Simulation summary

Ca3B2S6 [C2/c] by r2SCAN => boron 2p occupation number per atom 2.3, sulfur 3p occupation number per atom 4.9, sulfur 3p band centre (filled states only, valence band top at zero) -2.48 eV
V2GaSn2 [Cmce] by r2SCAN => vanadium 3d occupation number per atom 4.0, occupied V 3d band center relative to the Fermi level -1.74 eV, gallium 4s occupation number per atom 1.2, occupied Ga 4s band center relative to the Fermi level -6.80 eV, gallium 4p occupation number per atom 2.2, occupied Ga 4p band center relative to the Fermi level -3.98 eV
hexagonal TiRh3 [P6_3/mmc] by r2SCAN => titanium 3d occupation number per atom 2.7, occupied Ti 3d band center relative to the Fermi level -2.45 eV, rhodium 4d occupation number per atom 8.2, occupied Rh 4d band center relative to the Fermi level -2.96 eV
Ir4CuB3 [Pmmm] by r2SCAN => iridium 5d occupation number per atom 7.9, occupied Ir 5d band center relative to the Fermi level -3.90 eV, copper 3d occupation number per atom 9.7, occupied Cu 3d band center relative to the Fermi level -2.55 eV, boron 2p occupation number per atom 2.5, occupied B 2p band center relative to the Fermi level -5.42 eV
monoclinic Ti5Cu2Ga5 [C2/m] by r2SCAN => titanium 3d occupation number per atom 2.9, occupied Ti 3d band center relative to the Fermi level -1.56 eV, copper 3d occupation number per atom 9.6, occupied Cu 3d band center relative to the Fermi level -3.68 eV, gallium 4s occupation number per atom 1.2, occupied Ga 4s band center relative to the Fermi level -6.91 eV
C11H10N2O5 [P-1] by r2SCAN+rVV10 => nitrogen 2p occupation number per atom 2.7, nitrogen 2p band centre (filled states only, valence band top at zero) -5.56 eV
Cs2KInBi2 [Ibam] by r2SCAN+rVV10 => cesium 5p occupation number per atom 6.0, cesium 5p band centre (filled states only, valence band top at zero) -9.65 eV, potassium 3p occupation number per atom 6.0, potassium 3p band centre (filled states only, valence band top at zero) -14.80 eV, indium 5s occupation number per atom 1.2, indium 5s band centre (filled states only, valence band top at zero) -4.86 eV
hexagonal BaSr4InAl5 [P-6m2] by r2SCAN => aluminum 3p occupation number per atom 2.6, occupied Al 3p band center relative to the Fermi level -2.28 eV
orthorhombic Sc2Rh [Fddd] by r2SCAN => scandium 3d occupation number per atom 1.8, occupied Sc 3d band center relative to the Fermi level -1.75 eV, rhodium 4d occupation number per atom 8.4, occupied Rh 4d band center relative to the Fermi level -2.87 eV
cubic NaSrTlSn [F-43m] by r2SCAN => tin 5p occupation number per atom 3.4, tin 5p band centre (filled states only, valence band top at zero) -1.13 eV
triclinic C15H15N3OS [P-1] by r2SCAN+rVV10 => carbon 2p occupation number per atom 2.8, carbon 2p band centre (filled states only, valence band top at zero) -5.03 eV, hydrogen 1s occupation number per atom 0.6, hydrogen 1s band centre (filled states only, valence band top at zero) -6.12 eV, oxygen 2p occupation number per atom 4.7, oxygen 2p band centre (filled states only, valence band top at zero) -5.04 eV
rhombohedral CsHf2(AsO4)3 [R-3c] by r2SCAN => cesium 5p occupation number per atom 6.0, cesium 5p band centre (filled states only, valence band top at zero) -5.43 eV, hafnium 5d occupation number per atom 1.7, hafnium 5d band centre (filled states only, valence band top at zero) -3.18 eV, arsenic 4s occupation number per atom 0.5, arsenic 4s band centre (filled states only, valence band top at zero) -8.17 eV